DFT results

Q: What does r2SCAN+rVV10 give for C6N4S2Cl2 (P21/c)?
A: The conventional cell volume is 418.3 Å³ and the number of atoms in the cell is 28.

Task: estimate the SevenNet-0 (machine-learned potential) result for hexagonal CaOSZn (P6<sub>3</sub>mc, #186).
Answer: conventional cell volume 141.3 Å³ and number of atoms in the cell 8

Task: estimate the MACE-MPA-0+D3(BJ) (machine-learned potential) result for orthorhombic GeS<sub>2</sub> (Ibam, #72).
Answer: conventional cell volume 303.3 Å³ and number of atoms in the cell 12

Task: estimate the r2SCAN result for ZrZn (Pm-3m).
Answer: conventional cell volume (2 atoms) 36.70 Å³

Task: estimate the r2SCAN+rVV10 result for triclinic C<sub>10</sub>H<sub>8</sub>Cl<sub>3</sub>N<sub>3</sub>OS (P-1, #2).
Answer: conventional cell volume (52 atoms) 592.8 Å³

Q: What does r2SCAN give for Ni4GeSi3 (R3)?
A: The conventional cell volume (hexagonal axes) is 276.9 Å³, the number of formula units Z is 3 and the volume per atom is 11.54 Å³.

Q: What does r2SCAN give for tetragonal La<sub>2</sub>O<sub>2</sub>Zn (I4/mmm, #139)?
A: The conventional cell volume is 219.1 Å³ and the number of atoms in the cell is 10.

Q: What does r2SCAN give for orthorhombic FFeO (Pmn2<sub>1</sub>, #31)?
A: The conventional cell volume is 65.18 Å³, the number of atoms in the cell is 6 and the volume per atom is 10.86 Å³.

Task: estimate the PET-OMat-S+D3(BJ) (machine-learned potential) result for monoclinic CaFeOS (P2<sub>1</sub>, #4).
Answer: conventional cell volume 144.0 Å³, number of atoms in the cell 8 and volume per atom 17.99 Å³

Task: estimate the r2SCAN-L result for orthorhombic Hf<sub>3</sub>Ir<sub>2</sub>Nb<sub>3</sub> (Pmm2, #25).
Answer: conventional cell volume 145.1 Å³, number of atoms in the cell 8 and volume per atom 18.13 Å³

Task: estimate the rVV10 result for trigonal PtSe<sub>4</sub>Ti (P-3m1, #164).
Answer: conventional cell volume 135.1 Å³ and number of atoms in the cell 6

Q: What does r2SCAN+SOC give for CaAuGe (P63/mmc)?
A: The conventional cell volume (6 atoms) is 133.1 Å³ and the volume per atom is 22.19 Å³.